Crystal, Space group, System, Method, Result
film of NiSb(0001) on Pd2Si(0001), -, -, r²SCAN+rVV10, shortest interatomic distance across the interface 2.52 Å
AgCoRb2H6, "P-3m1, #164", -, r²SCAN + spin-orbit coupling, valence-band spin splitting 0.00 meV; spin-splitting parameter α of the valence band 0.00 eV Å; CB spin splitting 0.00 meV; conduction-band spin-splitting coefficient α 0.00 eV Å
MnLiP2O7, "C2, #5", -, r²SCAN+U, m*_h (23° off [101]) 4.5 mₑ; b-axis hole effective mass 4.8 mₑ; hole effective mass along [10−1] 24 mₑ
Zn2GaZr, "I4/mmm, #139", -, HSE06, elastic stiffness coefficient c13 65.02 GPa; elastic stiffness coefficient c33 114.5 GPa; elastic stiffness coefficient c44 25.12 GPa; polycrystalline Poisson's ratio ν (Hill average) 0.316; longitudinal wave speed c_L in a polycrystal 4.556 km/s; transverse sound velocity v_t of the polycrystalline aggregate 2.364 km/s
Al2SiTe, "I-42d, #122", -, HSEsol, magnetization M 0.00 μB/atom
ZnTa2O6, C2/m, -, r²SCAN shifted to the HSE06 gap, zero-frequency electronic refractive index 2.02; high-frequency relative permittivity 4.10; index of refraction n for 589 nm light 2.06; long-wavelength birefringence 0.167; optical anisotropy Δn (589 nm) 0.179; reciprocal dispersive power 40
Sr3As2, "P-3m1, #164", -, r²SCAN+rVV10, nearest-neighbour Sr–As distance 3.08 Å
In3LiCl6, "Fm-3m, #225", -, r²SCAN+rVV10, principal EFG component V_zz at the Li site 0.00 ×10²¹ V/m²; principal EFG component V_zz at the Cl site 10.6 ×10²¹ V/m²; η_Q(Cl) 0.00; magnitude of the Cl quadrupole coupling constant 20.9 MHz; position of the highest-frequency peak in the chlorine NQR spectrum 10.4 MHz
SrIr4B4, P42/n, -, r2SCAN, Re ε_r at 633 nm wavelength 10; imaginary part of the dielectric constant at a wavelength of 633 nm 17
BiNa2Cs, "Fm-3m, #225", -, PBEsol+D3, formation energy from the elements -0.39 eV per atom
In2B3N5, "I-4m2, #119", at 2 GPa, PET-OMat-S (machine-learned potential), volume per atom 9.1 Å3/atom
PtTaS4, "P2/m, #10", -, r²SCAN+D3(BJ), formation energy from the elements -0.77 eV per atom
Bi10Ca11, "I4/mmm, #139", "(001) facet, a half-occupied layer of Bi termination above 4 Ca", r²SCAN+rVV10, work function 3.89 eV
WNiZn2O6, "P21/c, #14", -, r²SCAN+U, antiferromagnetic ordering temperature 16 K; T_MFA 23 K; paramagnetic Curie temperature θ_p -32 K; magnon bandwidth W 7.1 meV; maximum magnon propagation speed 4.8 km/s; slowest spin-wave velocity v_sw 3.2 km/s
FeLiSe4O10, "Pnc2, #30", -, HSE06, highest Fe on-site moment magnitude within atom-centered spheres 4.08 Bohr magnetons
P2Se, "P21/m, #11", at 600 K, r²SCAN+rVV10, phonon frequency below which 50% of the heat is carried 62 cm⁻¹; phonon frequency below which 90% of the heat is carried 191 cm⁻¹